Computed values

| Crystal | Space group | Case | Functional | Surface electron affinity (EA) [eV] |
|---|---|---|---|---|
| Ti2Mg2BaO7 | No. 44 | (010) slab, terminated by BaO over TiO2, from the bulk band edges | r2SCAN | 0.70 |